Simulation summary

compound & symmetry & theory & remark & net moment per formula unit [μB] \\
\hline
clinopyroxene NaCrGe2O6 & - & r²SCAN+U & - & 3.0 \\
CrNiSe2 & P-3m1, no. 164 & GGA-PBE & - & 2.24 \\
UCo3 & R-3m, no. 166 & r²SCAN & - & 1.38 \\
Li3Ni4SnO8 & P-1 & PBE+U & another spin order may be lower & 0.99 \\
YSiTe3 & R-3, no. 148 & optB86b-vdW & - & 0.00 \\
K3Li(NO3)4 & R3, no. 146 & r²SCANh & - & 0.00 \\
ScIn2Fe3O9 & Cmc21, no. 36 & r²SCAN & - & 0.00 \\
Li2BeGeO4 & I-4 & r²SCAN & - & 0.00 \\